DFT results

[vdW-DF3-opt1] Sr2CaSb2 (P-3m1): unit-cell volume = 176.9 Å³, number of formula units Z = 1, volume per atom = 35.38 Å³
[DFT-PBEsol] rock-salt KBr: unit-cell volume = 281.8 Å³, number of formula units Z = 4
[PBE0] ZnPb4Se3Te2 (R-3m): unit-cell volume (hexagonal axes, 30 atoms) = 871.2 Å³, volume per atom = 29.04 Å³
[PET-OMat-S (machine-learned potential)] Zn2Be2S3Se (P3m1): unit-cell volume = 144.9 Å³, number of formula units Z = 1, volume per atom = 18.12 Å³